Simulation summary

Calculations on a (110)-oriented Mg2ZnN2 surface (space group I4/mmm, no. 139) (6.6 Å film) with r2SCAN+D3(BJ)-ATM yield an E_vac − E_VBM of 4.53 eV.

Calculations on VNi14Cu (space group P4/mmm, no. 123) with r2SCAN+SOC yield a V orbital moment for magnetization along the c axis of -0.012 μB, a Cu orbital moment for magnetization along the c axis of -0.002 μB, a V orbital magnetic moment (spin quantization axis along a) of -0.010 μB and a Cu orbital magnetic moment (spin quantization axis along a) of 0.003 μB.